First-principles data

According to DFT-r2SCAN, verbeekite (palladium diselenide) has a root-mean-square displacement of Pd along one axis at 298 K of 0.088 angstrom and a root-mean-square displacement of Se along one axis at 298 K of 0.092 angstrom. At the DFT-r2SCAN level, monoclinic NdCrOSe2 (C2/m) shows a root-mean-square displacement of Nd along one axis at 298 K of 0.074 angstrom, a root-mean-square displacement of Cr along one axis at 298 K of 0.071 angstrom, a root-mean-square displacement of O along one axis at 298 K of 0.077 angstrom and a root-mean-square displacement of Se along one axis at 298 K of 0.076 angstrom.